| compound | space group | theory | result | experiment |
|---|---|---|---|---|
| BaAgO2 | P4/mmm | r²SCAN, harmonic | ratio of the frequencies just above and just below the lowest phonon gap in r2SCAN (1 for a gapless spectrum) 1; zero-point vibrational energy (ZPVE) from the r2SCAN meta-GGA 37.9 meV/atom; r2SCAN vibrational entropy at 298 K 123.2 J/(mol K) | - |
| TlSe-type TlInS2 | I4/mcm | r²SCAN+rVV10, harmonic | ratio of the frequencies just above and just below the lowest phonon gap in r2SCAN (1 for a gapless spectrum) 1.37; zero-point vibrational energy (ZPVE) from the r2SCAN meta-GGA 27.7 meV/atom; r2SCAN vibrational entropy at 298 K 168.0 J/(mol K) | - |
| VSbO5 | #9 | r²SCAN, harmonic | ratio of the frequencies just above and just below the lowest phonon gap in r2SCAN (1 for a gapless spectrum) 1.03; zero-point vibrational energy (ZPVE) from the r2SCAN meta-GGA 73.4 meV/atom; r2SCAN vibrational entropy at 298 K 144.9 J/(mol K) | - |
| MgSn(BO3)2 | R-3 | r²SCAN, harmonic | ratio of the frequencies just above and just below the lowest phonon gap in r2SCAN (1 for a gapless spectrum) 1.33; zero-point vibrational energy (ZPVE) from the r2SCAN meta-GGA 103.2 meV/atom; r2SCAN vibrational entropy at 298 K 127 J/(mol K) | - |
| UCoC2 | #129 | r²SCAN, harmonic | ratio of the frequencies just above and just below the lowest phonon gap in r2SCAN (1 for a gapless spectrum) 1.19; zero-point vibrational energy (ZPVE) from the r2SCAN meta-GGA 65.3 meV/atom; r2SCAN vibrational entropy at 298 K 83.2 J/(mol K) | - |
| Si3BAs5 | #12 | r²SCAN, harmonic | ratio of the frequencies just above and just below the lowest phonon gap in r2SCAN (1 for a gapless spectrum) 1.09; zero-point vibrational energy (ZPVE) from the r2SCAN meta-GGA 51.2 meV/atom; r2SCAN vibrational entropy at 298 K 231.3 J/(mol K) | - |
| Lu4HfGe2O12 | #12 | r²SCAN, harmonic | ratio of the frequencies just above and just below the lowest phonon gap in r2SCAN (1 for a gapless spectrum) 1; zero-point vibrational energy (ZPVE) from the r2SCAN meta-GGA 67.8 meV/atom; r2SCAN vibrational entropy at 298 K 353 J/(mol K) | - |
| Ca16Sn15SiO48 | P-1 | r²SCAN, harmonic | ratio of the frequencies just above and just below the lowest phonon gap in r2SCAN (1 for a gapless spectrum) 1.04; zero-point vibrational energy (ZPVE) from the r2SCAN meta-GGA 63.7 meV/atom; r2SCAN vibrational entropy at 298 K 1544 J/(mol K) | - |
| nickel orthotitanate (Ni2TiO4) | #227 | harmonic phonons (r²SCAN, with PBEsol+U's Born charges) | ratio of the frequencies just above and just below the lowest phonon gap in r2SCAN (1 for a gapless spectrum) 1.26; zero-point vibrational energy (ZPVE) from the r2SCAN meta-GGA 67.8 meV/atom; r2SCAN vibrational entropy at 298 K 121.8 J/(mol K); harmonic heat capacity CV at 298 K (r2SCAN) 133.7 J/(mol K) | - |
| In2TeS4 | I4/m | r²SCAN, harmonic | ratio of the frequencies just above and just below the lowest phonon gap in r2SCAN (1 for a gapless spectrum) 1.13; zero-point vibrational energy (ZPVE) from the r2SCAN meta-GGA 33.4 meV/atom; r2SCAN vibrational entropy at 298 K 245.0 J/(mol K) | - |
| Ti5N7 | #123 | r²SCAN, harmonic | ratio of the frequencies just above and just below the lowest phonon gap in r2SCAN (1 for a gapless spectrum) 1.07; zero-point vibrational energy (ZPVE) from the r2SCAN meta-GGA 77.9 meV/atom; r2SCAN vibrational entropy at 298 K 190 J/(mol K) | - |
| Sr3Ca3CuNi4O15 | P1 | harmonic phonons (r²SCAN, with PBEsol+U's Born charges) | ratio of the frequencies just above and just below the lowest phonon gap in r2SCAN (1 for a gapless spectrum) 1.02; zero-point vibrational energy (ZPVE) from the r2SCAN meta-GGA 64.6 meV/atom; r2SCAN vibrational entropy at 298 K 515 J/(mol K); harmonic heat capacity CV at 298 K (r2SCAN) 502 J/(mol K) | - |
| NaRa4B3N6 | #229 | r²SCAN, harmonic | ratio of the frequencies just above and just below the lowest phonon gap in r2SCAN (1 for a gapless spectrum) 1.81; zero-point vibrational energy (ZPVE) from the r2SCAN meta-GGA 70.8 meV/atom; r2SCAN vibrational entropy at 298 K 409 J/(mol K) | - |
| Na3AgPd2Te4 | Pmn21 | r²SCAN+rVV10, harmonic | ratio of the frequencies just above and just below the lowest phonon gap in r2SCAN (1 for a gapless spectrum) 1.1; zero-point vibrational energy (ZPVE) from the r2SCAN meta-GGA 21.2 meV/atom; r2SCAN vibrational entropy at 298 K 439 J/(mol K) | - |
| silver chromium thiophosphate (AgCrP2S6) | #163 | harmonic phonons (r²SCAN+rVV10, with PBEsol+U's Born charges) | ratio of the frequencies just above and just below the lowest phonon gap in r2SCAN (1 for a gapless spectrum) 1.04; zero-point vibrational energy (ZPVE) from the r2SCAN meta-GGA 48.5 meV/atom; r2SCAN vibrational entropy at 298 K 271 J/(mol K); harmonic heat capacity CV at 298 K (r2SCAN) 213 J/(mol K) | - |
| barium monoxide (BaO) | #216 | r²SCAN, harmonic | ratio of the frequencies just above and just below the lowest phonon gap in r2SCAN (1 for a gapless spectrum) 1.49; zero-point vibrational energy (ZPVE) from the r2SCAN meta-GGA 35.2 meV/atom; r2SCAN vibrational entropy at 298 K 69.2 J/(mol K) | BaO (Fm-3m): standard entropy = 70.2 J/(mol K) (298 K) |